formula & space group & system & functional & remark & ω$_{max}$(Γ) [cm⁻¹] \\
\hline
Rb6H5Cl & C2/m & - & r²SCAN+rVV10 & without LO-TO splitting & 718 \\
Au2N2C2SO & Pm & +2% biaxial strain in the (001) plane & PET-OMat-S+D3(BJ) (machine-learned potential) & without LO-TO splitting & 2229 \\
Ta$_{2}$GeSi$_{3}$ & P4mm & - & PBEsol & without LO-TO splitting & 348 \\
RbKZnSn & P21/m & +3.6% biaxial strain in the (001) plane, other dimensions held & PBEsol & without LO-TO splitting & 225 \\
LiRhO$_{2}$ & R3m & - & PBEsol & without LO-TO splitting & 517 \\
Zn$_{2}$VO$_{3}$(PO$_{4}$) & Cm & - & r2SCAN & without LO-TO splitting & 1061 \\
Sn$_{2}$ScSbS$_{5}$ & R3m & - & rVV10 & without LO-TO splitting & 307 \\
SnMoS$_{3}$Te & P3m1 & - & rev-vdW-DF2 & without LO-TO splitting & 412 \\
KCu$_{2}$TaSe$_{4}$ & Ama2 & - & r²SCAN+rVV10 & without LO-TO splitting & 293 \\
CaFe2I6 & C2/m & on the lattice of PbFe2I6 & r²SCAN+rVV10 & without LO-TO splitting & 214 \\
BaCaNi$_{2}$Ru$_{2}$Ge$_{4}$ & C222 & - & MACE-MPA-0 (machine-learned potential) & without LO-TO splitting & 235 \\
In2AlGaS4 & Cm & +1% biaxial strain in the (010) plane, other dimensions held & r2SCAN & without LO-TO splitting & 457 \\
Be$_{2}$CdZn$_{2}$S$_{5}$ & R3m & +3% equibiaxial strain in (11-20) & r2SCAN & without LO-TO splitting & 601 \\
SnHg$_{3}$ZnS$_{5}$ & R3m & - & r2SCAN & without LO-TO splitting & 311 \\
K2AgRhH6 & P-3m1 & on the lattice of Rb2AgRhH6 & PBEsol & without LO-TO splitting & 1820 \\
Ga$_{2}$Al$_{2}$Te$_{3}$S$_{3}$ & Cm & - & r²SCAN+rVV10 & without LO-TO splitting & 382 \\
Hf$_{3}$TiRh$_{2}$ & P4mm & - & PET-OMat-S (machine-learned potential) & without LO-TO splitting & 253 \\
Ta2W & C2/m & - & r2SCAN & without LO-TO splitting & 189 \\
yttrium sulfide (Y$_{2}$S$_{3}$) & Pnma & - & r2SCAN & without LO-TO splitting & 342 \\
Er$_{4}$Ir$_{7}$Ge$_{6}$ & Im-3m & - & r2SCAN & without LO-TO splitting & 244 \\
ScZr$_{3}$F$_{15}$ & R-3c & - & r2SCAN & without LO-TO splitting & 640 \\
Sb$_{8}$Se$_{9}$S$_{3}$ & P-1 & - & r²SCAN+rVV10 & without LO-TO splitting & 317 \\
rock-salt yttrium monoselenide & - & - & r2SCAN & without LO-TO splitting & 206 \\
isokite (CaMgPO$_{4}$F) & - & +3.38% [100]/[010] shear strain & r2SCAN & without LO-TO splitting & 1066 \\